{"compound": "CuNiCl3", "space_group": "Cmc21", "method": "r²SCAN+U", "E_f [eV per atom]": -0.77}